DFT results

Within HSE06, ZnGaO(BO3) in Pnma (carriers: electrons) is found to have a minimum vertical separation between the two lowest conduction bands near the CBM (HSE06) of 1.85 eV and a smallest vertical energy difference, up to 5 eV, between the electron band and the next band near the conduction band edge in HSE06 of 1.85 eV.